We ran r2SCAN on the (101) surface plane of In1 Ir2 Nb2 Sb1 (I$\bar{4}$2d, tetragonal) (NbSb termination above Ir) and found that its electron work function is 4.16 eV. We ran r2SCAN+rVV10, against HSE06's band edges on a P dopant on a Te site in ordered Cd$_{0.2}$Zn$_{0.8}$Te (P3m1, trigonal) and found that its E$_{A}$ − E$_{V}$ is 0.31 eV, its deepest defect energy level (above the VBM or below the CBM, whichever is closer) is 0.31 eV, its peak emission energy E$_{em}$ of the defect is 1.43 eV and its classical capture barrier is 4.55 eV. We ran r2SCAN on LiC$_{2}$HO$_{4}$·H$_{2}$O (P1, triclinic) and found that its nearest-neighbour H–O distance is 0.98 Å, its nearest-neighbour C–O distance is 1.21 Å and its nearest-neighbour Li–O distance is 2.02 Å. We ran PBEsol on Ca2TeF2 (P-3m1) and found that its electron band mass is 0.53 m_e. We ran r2SCAN+rVV10 on TiN (100) (Fm$\bar{3}$m)/BaGeF$_{6}$ (11$\bar{2}$0) (R$\bar{3}$m) and found that its closest atomic contact across the interface is 2.34 Å and its interface dipole is 0.0113 eV. When TlPbGaF6 (P3) is calculated with HSE06 (remark: doubtful: it relaxed to a cell whose proportions differ from the given one's by over 8%), the computed energy band gap is 6.09 eV. When As2 Ba1 Ti1 (P6$_{3}$/mmc, hexagonal) ((0001) plane strained biaxially by +1.2%) is calculated with r2SCAN, the lowest zone-centre optic mode frequency (negative when imaginary) is 65.17 cm^-1. We ran r2SCAN on SrCaAl2 (Cmcm) and found that its real relative permittivity (n² − k²) at 633 nm is -9.1 and its imaginary relative permittivity (2nk) at 633 nm is 17. We ran PET-OMat-S (machine-learned potential) on NiAgF4 (Cmmm) (remark: doubtful: it relaxed to a cell whose proportions differ from the given one's by over 8%; without LO-TO splitting) and found that its highest-frequency Γ mode without LO–TO splitting is 422 cm^-1. We ran r2SCAN with HSE06 band edges on a Zr interstitial in O1 S1 Zr1 (P2$_{1}$3, cubic) and found that its N$_{unpaired}$ (q = +4) is 0.00, its N$_{unpaired}$ (q = +3) is 1, its N$_{unpaired}$ (q = +2) is 0.00, its N$_{unpaired}$ (q = +1) is 1 and its N$_{unpaired}$ (q = 0) is 0.00. We ran r2SCAN on Au1 Ca2 Ge1 (P2$_{1}$/m, monoclinic) and found that its ρ × λ (worst axis) is 69.1 ×10⁻¹⁶ Ω m². When Ge7 Sr5 (P$\bar{6}$2m, hexagonal) is calculated with r2SCAN, the interband imaginary permittivity ε″ at 3 eV is 15 and the interband imaginary permittivity ε″ at 5 eV is 6.6. When the (11-20) surface of Zr2N2S (P-3m1) (7.2 Å film) is calculated with HSE03, the surface ionization potential (IP) is 4.65 eV. When Cl1 Lu1 O1 (R$\bar{3}$m, rhombohedral) is calculated with r2SCAN+rVV10, the number of electrons in occupied 3p states per Cl atom is 5.4 and the mean energy of the filled chlorine 3p states measured from the valence band edge is -1.67 eV. We ran CHGNet 0.3.0+D3(BJ) (machine-learned potential) on Mg3 Mn3 Se4 Te2 (P3m1, trigonal) (ε$_{biax}$ = +3% in the (0001) plane, all other strains zero) (remark: not the ground state) and found that its lowest zone-centre optic mode frequency (negative when imaginary) is 10.42 cm^-1. When Ca1 Ga1 Pd1 (Pbcm, orthorhombic) is calculated with r2SCAN, the average Bader charge of Ca is 1.35 e, the average Bader charge of Pd is -1.22 e and the average Bader charge of Ga is -0.13 e. We ran r2SCAN+rVV10 on amorphous Ge$_{29.7}$Ti$_{3.7}$O$_{66.7}$ (remark: a learned potential made the glass) and found that its κ$_{min}$ (Cahill-Pohl, 300 K) is 0.70 W/mK, its Cahill–Pohl κ$_{min}$ in the high-temperature limit is 0.75 W/mK, its longitudinal sound velocity is 3.86 km/s and its transverse sound velocity is 2.26 km/s. We ran r2SCAN on Cu3 Pt1 (Cmmm, orthorhombic) and found that its density is 12.70 g cm⁻³, its average nearest-neighbor distance is 2.586 Å, its a is 5.241 Å, its cell length b is 7.057 Å, its unit-cell edge length c is 2.727 Å and its average Cu-site bond length (12 nearest neighbors) is 2.615 Å. We ran r2SCAN+rVV10 on Ca7Bi3N2 (Cmmm) and found that its number of electrons in occupied 6s states per Bi atom is 1.8, its centre of gravity of the occupied Bi 6s states with respect to the Fermi energy is -10.20 eV, its number of electrons in occupied 6p states per Bi atom is 4.7, its centre of gravity of the occupied Bi 6p states with respect to the Fermi energy is -1.65 eV, its number of electrons in occupied 2p states per N atom is 4.9 and its centre of gravity of the occupied N 2p states with respect to the Fermi energy is -1.58 eV. When Co1 Cs4 O4 (I$\bar{4}$2m, tetragonal) is calculated with r2SCAN+U+rVV10, the number of electrons in occupied 5p states per Cs atom is 5.9, the mean energy of the filled cesium 5p states measured from the valence band edge is -8.10 eV, the number of electrons in occupied 3d states per Co atom is 6.8, the mean energy of the filled cobalt 3d states measured from the valence band edge is -4.48 eV, the number of electrons in occupied 2p states per O atom is 5.2 and the mean energy of the filled oxygen 2p states measured from the valence band edge is -1.48 eV. We ran PET-MAD-S 1.6+D3(BJ) (machine-learned potential) on Br2 Cl4 Rb2 Sn1 (I4/mmm, tetragonal) and found that its lowest zone-centre optic mode frequency (negative when imaginary) is 17.60 cm^-1. We ran r2SCAN+rVV10 shifted to the HSE06 gap on La3 Sc1 Se6 (Cmc2$_{1}$, orthorhombic) and found that its photon energy hν at the 1 per micron onset of direct absorption is 2.78 eV, its computed excess of the optical onset over the energy gap is 0.04 eV, its photon energy hν at the 10 per micron onset of direct absorption is 3.24 eV, its direct optical absorption coefficient α at λ = 589 nm is 0.00 per μm and its maximum theoretical PV efficiency for a 0.5-micrometer-thick absorber (direct absorption only) is 7.4 %. We ran r2SCAN+rVV10 on Yb (100) (Fm$\bar{3}$m)/BaO (100) (Fm$\bar{3}$m) (remark: this method failed a lab check: work of separation) and found that its work of separation is 1.32 J m-2. We ran HSE06 + spin-orbit coupling on n-type carriers in Mg2 S4 Se1 Zn3 (I$\bar{4}$m2, tetragonal) and found that its maximum PF/τ at 300 K is 1.9 ×10¹⁰ W/(m K² s), its maximum PF/τ at 600 K is 5.2 ×10¹⁰ W/(m K² s) and its maximum PF/τ at 900 K is 9.3 ×10¹⁰ W/(m K² s). When Ti$_{2}$AlN (0001) (P6$_{3}$/mmc)/InP (110) (F$\bar{4}$3m) is calculated with r2SCAN+rVV10, the closest atomic contact across the interface is 2.34 Å and the interface dipole is 0.62 eV. When p-type transport in ordered Sn$_{0.25}$Ge$_{0.75}$Te (R3m, rhombohedral) is calculated with HSE06 + spin-orbit coupling, the Seebeck coefficient α for a doping density of 1e+18/cm³ at 900 K is 43 uV/K, the Seebeck coefficient α for a doping density of 1e+19/cm³ at 900 K is 174 uV/K and the Seebeck coefficient α for a doping density of 1e+20/cm³ at 900 K is 199 uV/K. We ran r2SCAN on Fe4 Ni8 Y1 (I4/mmm, tetragonal) and found that its DOS at E$_{F}$ is 0.96 per eV per atom. We ran r2SCAN on Ni2Se3 (P-31c) and found that its DOS at E$_{F}$ is 0.43 per eV per atom. When Hf1 S3 (P2$_{1}$/m, monoclinic) (ε = +4.5% along [010], all other strain components zero) is calculated with HSE06+D3, the lowest zone-centre optic mode frequency (negative when imaginary) is 67.84 cm^-1. We ran B3PW91 on ordered Sn$_{0.125}$Si$_{0.875}$ (Amm2, orthorhombic) (+2.25% uniaxial deformation along [001]) and found that its computed E$_{g}$^dir is 1.487 eV. We ran WC on A15 V$_{3}$Ir (Pm$\bar{3}$n, cubic) and found that its density of states within about 0.2 eV of the Fermi energy is 0.677 states/eV per atom. We ran r2SCAN+U on Gd3Fe4AmO12 (Pm) and found that its E$_{f}$ is -2.74 eV/atom.